Simulation summary

cinnabar (HgS) (space group P3221), electrons / r2SCAN + SOC / S (900 K, doping 1e+18 cm⁻³): -578 μV/K / S (900 K, doping 1e+19 cm⁻³): -381 μV/K / S (900 K, doping 1e+20 cm⁻³): -200 μV/K / S (900 K, doping 1e+21 cm⁻³): -92 μV/K
elpasolite K2LiAlF6, conduction-band electrons / HSE06 + SOC / S (900 K, doping 1e+18 cm⁻³): -561 μV/K / S (900 K, doping 1e+19 cm⁻³): -364 μV/K / S (900 K, doping 1e+20 cm⁻³): -178 μV/K